Calculated properties

Formula  Symmetry  Method  Mixing enthalpy with respect to P63/mmc NaBeP and P63/mmc NaBeAs [meV/atom]
ordered NaBeAs0.5P0.5  C2/m, #12  SCAN  2.395